First-principles data

r²SCAN predicts that barium platinum tin germanide (Ba2Pt3Sn4Ge) (P-4m2, no. 115) has a hyperbolic window width of 0.00 eV and a ⟨ε2^inter⟩ (800–2500 nm) of 42.
r²SCAN gives Sr2Cu6GaAl intermetallic (R-3m, no. 166) a hyperbolic window width of 0.00 eV and a ⟨ε2^inter⟩ (800–2500 nm) of 45.
r²SCAN gives Ba2Zn5In (Cmcm) a hyperbolic window width of 0.00 eV and a ⟨ε2^inter⟩ (800–2500 nm) of 45.
r²SCAN predicts that ZrNb2 intermetallic (I4/mmm, no. 139) has a hyperbolic window width of 0.00 eV and a ⟨ε2^inter⟩ (800–2500 nm) of 50.
r²SCAN gives AgZn6Ga intermetallic (R-3, no. 148) a hyperbolic window width of 0.00 eV and a ⟨ε2^inter⟩ (800–2500 nm) of 73.
r²SCAN predicts that strontium tin silicide (Sr2SnSi2) (Cmmm, no. 65) has a hyperbolic window width of 0.00 eV and a ⟨ε2^inter⟩ (800–2500 nm) of 21.
r²SCAN gives LaNiCuIn5 (Imm2) a hyperbolic window width of 0.00 eV and a ⟨ε2^inter⟩ (800–2500 nm) of 40.
r²SCAN gives calcium palladium silicide (Ca3Pd4Si2) (C2/m, no. 12) a hyperbolic window width of 0.00 eV and a ⟨ε2^inter⟩ (800–2500 nm) of 28.
r²SCAN predicts that terbium nickel boride (TbNi12B6) (R-3m, no. 166) has a hyperbolic window width of 0.00 eV and a ⟨ε2^inter⟩ (800–2500 nm) of 44.
r²SCAN gives barium zinc indium germanide (Ba2Zn4In3Ge) (P-4m2, no. 115) a hyperbolic window width of 0.00 eV and a ⟨ε2^inter⟩ (800–2500 nm) of 31.
r²SCAN predicts that CaYRh4Sn2 intermetallic (P-6m2, no. 187) has a hyperbolic window width of 0.00 eV and a ⟨ε2^inter⟩ (800–2500 nm) of 38.
r²SCAN gives Hf2Cu2Al intermetallic (P4/mbm, no. 127) a hyperbolic window width of 0.00 eV and a ⟨ε2^inter⟩ (800–2500 nm) of 38.
r²SCAN predicts that ScMg2Rh intermetallic (I4/mmm, no. 139) has a hyperbolic window width of 0.00 eV and a ⟨ε2^inter⟩ (800–2500 nm) of 47.
r²SCAN gives Ba2Pd2Zn intermetallic (C2/c, no. 15) a hyperbolic window width of 0.00 eV and a ⟨ε2^inter⟩ (800–2500 nm) of 28.
r²SCAN predicts that calcium yttrium indium oxide (CaY2InO) (P4/mmm, no. 123) has a hyperbolic window width of 0.07 eV and a ⟨ε2^inter⟩ (800–2500 nm) of 12.
r²SCAN gives LaPt2Ga intermetallic (P63/mmc, no. 194) a hyperbolic window width of 0.00 eV and a ⟨ε2^inter⟩ (800–2500 nm) of 38.